Formula & Space group & System & Theory & Remark & Result \\
\hline
Cu2GaAlO4 & P-3m1, No. 164 & positive charge carriers (holes) & HSE06 with spin–orbit coupling & - & maximum PF/τ at 300 K 48 ×10¹⁰ W/(m K² s); maximum PF/τ at 600 K 84 ×10¹⁰ W/(m K² s); maximum PF/τ at 900 K 110 ×10¹⁰ W/(m K² s) \\
SrSb2O4 & C2/m, No. 12 & n-type carriers & r2SCAN with spin–orbit coupling & - & maximum PF/τ at 300 K 15 ×10¹⁰ W/(m K² s); maximum PF/τ at 600 K 36 ×10¹⁰ W/(m K² s); maximum PF/τ at 900 K 50 ×10¹⁰ W/(m K² s) \\
LiSi & I4_1/a, No. 88 & n-type carriers & r2SCAN with spin–orbit coupling & The undoped crystal's own electrons and holes change the coefficient by 10 μV/K or more up to 10¹⁹ per cm³ at 300 K, up to 10²⁰ at 600 K and up to 10²⁰ at 900 K, and the second set's often at heavier doping and lower temperature too. Those values hang on the gap, and on giving electrons and holes the same relaxation time. r2SCAN usually makes a gap too narrow. HSE06 gives these bands a gap of 0.23 eV & maximum PF/τ at 300 K with a Seebeck coefficient of at least 100 μV/K in magnitude 13 ×10¹⁰ W/(m K² s) \\
NbOBr3 & P-421m & holes & HSE06 with spin–orbit coupling & - & maximum PF/τ at 300 K 9.8 ×10¹⁰ W/(m K² s); maximum PF/τ at 600 K 14 ×10¹⁰ W/(m K² s); maximum PF/τ at 900 K 15 ×10¹⁰ W/(m K² s) \\
ordered Mg0.2Cd0.8S & I-4, No. 82 & positive charge carriers (holes) & r2SCAN with spin–orbit coupling & - & maximum PF/τ at 300 K 18 ×10¹⁰ W/(m K² s); maximum PF/τ at 600 K 48 ×10¹⁰ W/(m K² s); maximum PF/τ at 900 K 71 ×10¹⁰ W/(m K² s) \\
SiO2 & C222_1, No. 20 & n-type carriers & HSE06 with spin–orbit coupling & - & maximum PF/τ at 300 K 3.1 ×10¹⁰ W/(m K² s); maximum PF/τ at 600 K 8.7 ×10¹⁰ W/(m K² s); maximum PF/τ at 900 K 16 ×10¹⁰ W/(m K² s) \\
Ba4Zr3O10 & I4/mmm, No. 139 & n-type carriers & HSE06 with spin–orbit coupling & - & maximum PF/τ at 300 K 6.1 ×10¹⁰ W/(m K² s); maximum PF/τ at 600 K 19 ×10¹⁰ W/(m K² s); maximum PF/τ at 900 K 37 ×10¹⁰ W/(m K² s) \\
CaH2P2O7 & C2/c, No. 15 & positive charge carriers (holes) & HSE06 with spin–orbit coupling & The holes are so heavy that they may hop rather than move in bands, which the calculation assumes & maximum PF/τ at 300 K 14 ×10¹⁰ W/(m K² s); maximum PF/τ at 600 K 18 ×10¹⁰ W/(m K² s); maximum PF/τ at 900 K 17 ×10¹⁰ W/(m K² s) \\